Q: What does r2SCAN+rVV10 give for KNO$_{3}$ phase IV [No. 62]?
A: The conventional cell volume (Z = 4) is 296.8 Å³.

Q: What does r2SCAN+rVV10 give for BeO [No. 223]?
A: The unit cell volume is 100.1 Å³ and the number of atoms in the cell is 12.

Task: estimate the PET-OMat-S (machine-learned potential) result for PdCoNi [No. 156].
Answer: cell volume (3 atoms) 37.59 Å³

Task: estimate the DFT (r2SCAN) result for B [R-3m].
Answer: unit-cell volume (hexagonal axes, 12 atoms) 87.72 Å³

Q: What does r2SCAN+U give for Mn2O3 [R-3]?
A: The conventional cell volume (hexagonal axes) is 308.1 Å³ and the number of formula units Z is 6.

Q: What does PET-OMAD-S (machine-learned potential) give for MgCu$_{2}$ Laves phase?
A: The unit cell volume (24 atoms) is 333.4 Å³.

Task: estimate the DFT (r2SCAN) result for TlAcO$_{3}$ [No. 11].
Answer: conventional cell volume (Z = 2) 195.2 Å³

Task: estimate the DFT (PBEsol) result for Co$_{2}$CuSn$_{4}$ [No. 12].
Answer: cell volume V 277.5 Å³, number of formula units Z 2 and volume per atom 19.82 Å³

Task: estimate the DFT (PBEsol) result for Rb2AgYCl6 [Fm-3m].
Answer: conventional cell volume 1157 Å³, number of atoms in the cell 40 and volume per atom 28.92 Å³

Q: What does hybrid DFT (HSE06) give for TaPt$_{6}$Sn [No. 123]?
A: The unit-cell volume is 127.2 Å³, the number of atoms in the cell is 8 and the volume per atom is 15.90 Å³.

Q: What does DFT (r2SCAN) give for Ba$_{2}$In$_{3}$Sn [No. 8]?
A: The volume of the unit cell (Z = 2) is 400.0 Å³.

Q: What does r2SCAN+rVV10 give for Ba$_{3}$SnS [No. 62]?
A: The unit-cell volume (20 atoms) is 772.4 Å³.